According to DFT (r2SCAN), AuAgPd (space group C2/m) has an energy above the convex hull of 25 meV per atom, a cohesive energy (E_coh) of 3.56 eV per atom, a DOS(E_F) of 0.30 per eV per atom, a γ_band of 2.13 mJ/(mol K²), a calculated density of 13.79 g/cm3 and a ΔH_f (incl. SOC) of -0.095 eV per atom.

At the DFT (r2SCAN) level, ZnBa2Ge (space group P2_1/m) shows an energy above the convex hull of 72 meV per atom, a cohesive energy (E_coh) of 2.82 eV per atom, a DOS(E_F) of 0.21 per eV per atom, a γ_band of 2.04 mJ/(mol K²) and a calculated density of 4.92 g/cm3.